Calculated properties

Crystal & Space group & Theory & Result \\
\hline
tetragonal AcOI (actinium oxyiodide) & P4/nmm, tetragonal & r2SCAN + spin-orbit coupling & spin splitting of the valence band 0.00 meV; valence-band spin-splitting coefficient α 0.00 eV Å; conduction-band spin splitting 0.00 meV; conduction-band spin-splitting coefficient α 0.00 eV Å \\
rhombohedral ordered Ga0.5Al0.5As0.5P0.5 & R3m, rhombohedral & r²SCAN & LTC in the direction of easiest heat flow at room temperature from the phonon Boltzmann equation at the r2SCAN level 51.58 W/m-K \\